DFT results

At the r2SCAN+U+rVV10 level, rhombohedral MnPt3O7 in R-3, no. 148 shows a volume of the unit cell (hexagonal axes) of 816.4 Å³ and a number of atoms in the cell of 66. According to DFT-r2SCAN, monoclinic SrTl2As2 in C2/m, no. 12 has a volume of the unit cell (Z = 2) of 302.8 Å³. According to MACE-MPA-0 (machine-learned potential), monoclinic Sc3Al2GaN6 in C2/m, no. 12 has a volume of the unit cell (24 atoms) of 250.4 Å³. At the SOGGA level, Hg5ZnS2Te4 in P3m1 shows a volume of the unit cell of 358.4 Å³, a number of atoms in the cell of 12 and a volume per atom of 29.87 Å³. At the PET-OMat-S (machine-learned potential) level, cubic Be3Mn4Si3O12Se in P-43n, no. 218 (remark: not the ground state) shows a volume of the unit cell of 602.8 Å³, a number of atoms in the cell of 46 and a volume per atom of 13.10 Å³. At the PET-MAD-S 1.6+D3(BJ) (machine-learned potential) level, trigonal WMo3S3Se5 in P3m1, no. 156 shows a volume of the unit cell of 234.3 Å³, a number of formula units Z of 1 and a volume per atom of 19.53 Å³. At the DFT-r2SCAN level, KRbLiHgF6 in P42/mmc shows a volume of the unit cell (20 atoms) of 295.0 Å³ and a volume per atom of 14.75 Å³. According to GAM, hexagonal CaPt3Al2 in P6/mmm, no. 191 has a volume of the unit cell of 108.8 Å³ and a number of formula units Z of 1. At the r2SCAN+U level, 2H-cuprous chromite shows a volume of the unit cell (8 atoms) of 87.20 Å³. According to DFT-PBE, orthorhombic Cr3CBi in Cmcm, no. 63 has a volume of the unit cell (20 atoms) of 288.8 Å³. At the DFT (LDA) level, rhombohedral Mo2C (dimolybdenum carbide) in R-3m, no. 166 shows a volume of the unit cell (hexagonal axes, Z = 3) of 108.0 Å³. At the DFT-r2SCAN level, tetragonal Co2Ga3 in P4/mmm, no. 123 shows a volume of the unit cell (Z = 4) of 275.0 Å³ and a volume per atom of 13.75 Å³. According to DFT-PBEsol, HfTi4C4P in I4/mmm has a volume of the unit cell (Z = 2) of 233.5 Å³. At the DFT (LDA) level, orthorhombic Ti2CoIrGe2 in Pmc21, no. 26 shows a volume of the unit cell of 167.7 Å³ and a number of formula units Z of 2. At the DFT-PBEsol level, tetragonal BaSe3 (barium triselenide) in P-421m, no. 113 shows a volume of the unit cell (8 atoms) of 215.5 Å³. At the MACE-MPA-0 (machine-learned potential) level, orthorhombic Ta3W3Mo2 in Cmm2, no. 35 shows a volume of the unit cell (Z = 2) of 267.4 Å³. According to DFT-r2SCAN, Hf3Zr3MnTe2 in P-62m has a volume of the unit cell (9 atoms) of 190.5 Å³. According to r2SCAN+D3(BJ), trigonal YGaI in P-3m1, no. 164 has a volume of the unit cell (Z = 2) of 171.8 Å³. According to HSE12s, tetragonal Mg2YAg3 in P4/mmm, no. 123 has a volume of the unit cell of 123.8 Å³, a number of atoms in the cell of 6 and a volume per atom of 20.64 Å³. According to MS-PBEl, SrBa3Au4 in P3m1 has a volume of the unit cell of 325.1 Å³, a number of formula units Z of 1 and a volume per atom of 40.64 Å³. According to DFT-r2SCAN, Hg2Zn2SeTe3 in P3m1 has a volume of the unit cell of 244.2 Å³ and a number of formula units Z of 1. At the r2SCAN+rVV10 level, rhombohedral WCl3 (tungsten(III) chloride) in R-3, no. 148 shows a volume of the unit cell (hexagonal axes, 24 atoms) of 520.3 Å³. At the DFT-PBE level, Mg3ZnO4 in P4/mmm shows a volume of the unit cell of 78.16 Å³ and a number of atoms in the cell of 8. At the MEAM (force field) level, orthorhombic Pt5Ni7 in Pmmm, no. 47 shows a volume of the unit cell (Z = 1) of 152.7 Å³. According to SOGGA11, trigonal SrBeSbH in P3m1, no. 156 has a volume of the unit cell of 81.27 Å³ and a number of formula units Z of 1. At the DFT-r2SCAN level, hexagonal Y3NiAl3Ge2 in P-62m, no. 189 shows a volume of the unit cell of 173.4 Å³, a number of atoms in the cell of 9 and a volume per atom of 19.27 Å³. According to PET-OMat-S (machine-learned potential), trigonal CdHgSeTe in P3m1, no. 156 has a volume of the unit cell (8 atoms) of 267.7 Å³ and a volume per atom of 33.47 Å³. At the r2SCAN+rVV10 level, Pb3Te2Se in P-3m1 shows a volume of the unit cell (Z = 1) of 193.7 Å³. According to PBE0-1/3+SOC, cubic Hg3Te2Cl2 in I213, no. 199 has a volume of the unit cell of 861.0 Å³, a number of atoms in the cell of 28 and a volume per atom of 30.75 Å³. According to rVV10, orthorhombic PbGeS2 in Amm2, no. 38 has a volume of the unit cell (8 atoms) of 191.7 Å³ and a volume per atom of 23.96 Å³. According to DFT-PBEsol, cubic Ti4N in Pm-3m, no. 221 has a volume of the unit cell (5 atoms) of 69.97 Å³. According to DFT-r2SCAN, tetragonal Sc2ZrAg in P4/mmm, no. 123 has a volume of the unit cell (Z = 1) of 87.44 Å³.